Formula	Theory	Remark	Result
non-crystalline (Al2O3)0.626(TiO2)0.228(HfO2)0.146	r2SCAN+rVV10	a learned potential made the glass	mean Born charge (Al) 2.92 e; mean Born charge (Hf) 4.66 e; mean Born charge (O) -2.03 e; mean Born charge (Ti) 4.33 e
amorphous In88Al6Si6 oxide	r2SCAN+rVV10	a learned potential made the glass	mean Born charge (Al) 2.86 e; mean Born charge (In) 3.24 e; mean Born charge (O) -2.11 e; mean Born charge (Si) 3.23 e
non-crystalline 49.4TiO2·12.4La2O3·22.5SiO2·15.7HfO2	r2SCAN+rVV10	a learned potential made the glass	mean Born charge (Hf) 5.09 e; mean Born charge (La) 4.33 e; mean Born charge (O) -2.32 e; mean Born charge (Si) 3.61 e; mean Born charge (Ti) 4.59 e
non-crystalline Si0.81B0.19O0.762N0.762	r2SCAN+rVV10	a learned potential made the glass; the cells have voids	mean Born charge (B) 1.97 e; mean Born charge (N) -2.11 e; mean Born charge (O) -1.80 e; mean Born charge (Si) 3.21 e
non-crystalline Ge42As28Se30	r2SCAN+rVV10	a learned potential made the glass	mean Born charge (As) -0.46 e; mean Born charge (Ge) 1.64 e; mean Born charge (Se) -2.06 e
non-crystalline 66SnO2·25MgO·9SiO2	r2SCAN+rVV10	a learned potential made the glass	mean Born charge (Mg) 2.16 e; mean Born charge (O) -1.99 e; mean Born charge (Si) 3.34 e; mean Born charge (Sn) 4.00 e
non-crystalline (Al2O3)0.639(SiO2)0.279(SrO)0.082	r2SCAN+rVV10	a learned potential made the glass	mean Born charge (Al) 2.73 e; mean Born charge (O) -1.79 e; mean Born charge (Si) 3.12 e; mean Born charge (Sr) 2.49 e
non-crystalline Hf0.57Al0.43O1.254N0.354	r2SCAN+rVV10	a learned potential made the glass	mean Born charge (Al) 2.90 e; mean Born charge (Hf) 4.74 e; mean Born charge (N) -2.86 e; mean Born charge (O) -2.35 e